Simulation summary

Q: What does r²SCAN give for Os2TiGe (Fm-3m)?
A: The total spin moment is 0.00 μB/formula unit.

Task: estimate the PBEsol result for AlB2-type Al2Th.
Answer: magnetic moment 0.00 μB per formula unit